DFT results

According to r²SCAN with HSE06 band edges, a magnesium dopant on an aluminum site in θ-aluminium oxide (site 4i at 0.34 0 0.18, in the growth that favours it most) (remark: further charges may be stable) has a formation energy E_f of the defect with charge 0 for a Fermi level at the top of the valence band of 1.86 eV and a formation energy E_f of the defect with charge -1 for a Fermi level at the top of the valence band of 3.32 eV.
At the r²SCAN+rVV10 with HSE06 band edges level, antisite niobium on the silver sublattice in Ag3NbSe2S2 [Cmm2, No. 35] (site 2a at 0 0 0, in the growth that favours it most) (remark: further charges may be stable) shows a formation energy E_f of the defect with charge +1 for a Fermi level at the top of the valence band of 2.01 eV, a formation energy E_f of the defect with charge 0 for a Fermi level at the top of the valence band of 2.79 eV, a formation energy E_f of the defect with charge -1 for a Fermi level at the top of the valence band of 4.74 eV and a formation energy E_f of the defect with charge -2 for a Fermi level at the top of the valence band of 7.50 eV.
According to r²SCAN+rVV10 with HSE06 band edges, a zirconium dopant on an actinium site in actinium trichloride (AcCl3) [P6_3/m, No. 176] (in the growth that favours it most) has a formation energy E_f of the defect with charge +2 for a Fermi level at the top of the valence band of -1.63 eV, a formation energy E_f of the defect with charge +1 for a Fermi level at the top of the valence band of -2.09 eV, a formation energy E_f of the defect with charge 0 for a Fermi level at the top of the valence band of 1.38 eV, a formation energy E_f of the defect with charge -1 for a Fermi level at the top of the valence band of 6.39 eV, a formation energy E_f of the defect with charge -2 for a Fermi level at the top of the valence band of 12.39 eV and a formation energy E_f of the defect with charge -3 for a Fermi level at the top of the valence band of 19.24 eV.
According to r²SCAN with HSE06 band edges, antisite titanium on the samarium sublattice in Sm2Ti2O5S2 [I4/mmm, No. 139] (in the growth that favours it most) (remark: further charges may be stable) has a formation energy E_f of the defect with charge 0 for a Fermi level at the top of the valence band of 1.33 eV.